Simulation summary

Eu$_2$BiSb$_2$ in Immm by N12 (remark: another spin order may be lower) -> magnetic moment per formula unit 13.70 μB
FeScTaO$_5$ in P-1 by r2SCAN+U -> magnetic moment per formula unit 0.00 μB
Eu$_4$Pd$_7$Ge$_6$ in Im-3m by r2SCAN -> magnetic moment per formula unit 0.00 μB
Sc3Mg7N2 in P63/mmc by r2SCAN -> magnetic moment per formula unit 0.00 μB
LaCe in P4/nmm by PBE -> magnetic moment per formula unit 0.00 μB
spinel Co$_3$O$_4$ by HSE06 -> magnetic moment per formula unit 0.00 μB
AgAlO$_2$ in P6/mmm by r2SCAN -> magnetic moment per formula unit 0.00 μB
Sn$_5$Te$_6$ in C2/m by r2SCAN+rVV10 -> magnetic moment per formula unit 0.00 μB
NdVO2N in Pna21 by r2SCAN (remark: 4f moments left out) -> magnetic moment per formula unit 0.00 μB
ZrTi$_2$VO$_8$ in Cm by PBE (remark: another spin order may be lower) -> magnetic moment per formula unit 1.00 μB
LiBe2AlGe4S8Cl8 in P1 by r2SCAN -> magnetic moment per formula unit 0.00 μB
V$_6$CoSb in Pm-3 by r2SCAN (remark: the magnetic order is undecided) -> magnetic moment per formula unit 0.00 μB
CaPdPb in P-62m by r2SCAN -> magnetic moment per formula unit 0.00 μB
Nb4NiSi in P4/mcc by r2SCAN -> magnetic moment per formula unit 0.00 μB
AgGaO2 in Pna21 by PBE -> magnetic moment per formula unit 0.00 μB
Zn$_4$Cr$_3$Sb(P$_2$O$_7$)$_4$ in P1 by r2SCAN+U -> magnetic moment per formula unit 0.00 μB